Simulation summary

Formula	Space group	Functional	Result
HfZrRh$_6$	No. 123	DFT-PBEsol	unit cell volume 118.6 Å³; number of formula units Z 1; volume per atom 14.82 Å³
Mg$_4$CuZnGa$_2$	No. 166	PET-OMat-S (machine-learned potential)	unit cell volume (hexagonal axes, 24 atoms) 428.5 Å³; volume per atom 17.86 Å³